[r²SCAN+rVV10 shifted to the HSE06 gap] triclinic C15H11NOS2 (space group P-1): n∞ = 1.93, high-frequency relative permittivity = 3.74, n at 589 nm = 2.04, birefringence Δn at long wavelengths = 0.553, double refraction for 589 nm light = 0.696, Abbe coefficient = 9.7